Computed values

According to r²SCAN+rVV10, C₂₁H₁₄BrClN₂ (#2) has a volume of 10.5 Å³ per atom.

At the r²SCAN+rVV10 level, ScCl₅ (#10) shows a volume of 27.4 Å³ per atom.